Simulation summary

r2SCAN+rVV10 run on a-Ca0.38B0.37Si0.25O1.435 (remark: a learned potential made the glass) finished: phonon entropy Sph (T = 300 K) = 1.94 k_B per atom, zero-point vibrational energy = 98.7 meV/atom
PET-OMAD-S (machine-learned potential) run on tetragonal V2MoRu in P4/mmm finished: lowest q = 0 optical phonon frequency ν_opt (minus sign if imaginary) = 137.2 cm^-1, average linear thermal expansion coefficient at 300 K = 6.694 ppm/°C, α⊥c(300 K) = 5.891 ppm/°C, c-axis coefficient of thermal expansion (CTE) at 300 K = 8.301 ppm/°C, Grüneisen constant γ at 300 K = 1.705, isobaric heat capacity at 300 K = 92.16 J/(mol K)
PBEsol+DMFT run on Ir2Ni in Pnma, (001) surface, 3.9 Å film finished: Sommerfeld coefficient γ = 37.74 mJ/(mol K²)
PBEsol+DMFT run on tetragonal CoAg2Cu in P4/mmm, same cell size and shape as CoPt2Cu finished: Sommerfeld coefficient γ = 103.32 mJ/(mol K²)
DFT-r2SCAN run on orthorhombic Y3GaO6 in Cmc21 finished: volume V at T = 300 K = 13.40 Å3/atom, ρ(300 K) = 5.36 g cm⁻³, static bulk modulus = 149 GPa, volumetric elastic modulus at 0 K = 146 GPa, volumetric elastic modulus at 300 K = 143 GPa, Cp(300 K) = 199 J/(mol K)
DFT-r2SCAN run on tetragonal CaMg2Ag in P4/nmm finished: E_above_hull = 54 meV/atom, cohesive energy = 2.25 eV/atom, density of states at the Fermi energy = 0.52 per eV per atom, bare Sommerfeld coefficient = 4.88 mJ/(mol K²), D_calc = 3.25 g cm⁻³
r2SCAN, harmonic, at constant volume run on rhombohedral ordered MgSe0.2S0.8 in R3m finished: isochoric heat capacity at 298 K from r2SCAN harmonic lattice dynamics = 44.0 J/(mol K)
DFT-r2SCAN run on tetragonal MnAu5Al in P4/mmm finished: E_above_hull = 21 meV/atom, cohesive energy = 3.67 eV/atom, density of states at the Fermi energy = 0.31 per eV per atom, bare Sommerfeld coefficient = 5.11 mJ/(mol K²), D_calc = 14.35 g cm⁻³, E_form (SOC) = -0.263 eV/atom
DFT-r2SCAN run on tetragonal SrW2Si2C in P4/mmm finished: E_above_hull = 91 meV/atom, cohesive energy = 6.01 eV/atom, density of states at the Fermi energy = 0.44 per eV per atom, bare Sommerfeld coefficient = 6.30 mJ/(mol K²), D_calc = 8.77 g cm⁻³, E_form (SOC) = -0.219 eV/atom
DFT (LDA) run on cubic MgZrIrIn in F-43m finished: lowest q = 0 optical phonon frequency ν_opt (minus sign if imaginary) = 134.6 cm^-1, average electronic part of the relative permittivity = 20.09, average linear thermal expansion coefficient at 300 K = 9.733 ppm/°C, Grüneisen constant γ at 300 K = 1.977, isobaric heat capacity at 300 K = 94.76 J/(mol K), entropy at 298.15 K = 133.08 J/(mol K)
DFT-r2SCAN run on Ti5InGa3 in P63/mcm finished: E_above_hull = 86 meV/atom, cohesive energy = 4.20 eV/atom, density of states at the Fermi energy = 0.63 per eV per atom, bare Sommerfeld coefficient = 13.41 mJ/(mol K²), D_calc = 6.27 g cm⁻³
DFT-r2SCAN run on trigonal La2Au6Sn in P-3m1 finished: E_above_hull = 33 meV/atom, cohesive energy = 4.21 eV/atom, density of states at the Fermi energy = 0.41 per eV per atom, bare Sommerfeld coefficient = 8.73 mJ/(mol K²), D_calc = 12.85 g cm⁻³, E_form (SOC) = -0.695 eV/atom
PBEsol+DMFT run on orthorhombic Pb2Ti2O5 in Pmmm (remark: doubtful: differences from other cells or methods may come from unequal k-meshes, smearings or other settings) finished: Sommerfeld coefficient γ = 12.276 mJ/(mol K²)
r2SCAN+rVV10 run on a-Hf0.54Si0.24Sr0.11Zr0.11O1.89 (remark: a learned potential made the glass) finished: phonon entropy Sph (T = 300 K) = 2.33 k_B per atom, zero-point vibrational energy = 74.8 meV/atom
PBEsol+DMFT run on orthorhombic ZrTi2C in Cmmm finished: Sommerfeld coefficient γ = 9.772 mJ/(mol K²)
PBEsol+DMFT run on W2TiMoS8 in P3m1 finished: Sommerfeld coefficient γ = 2.69 mJ/(mol K²)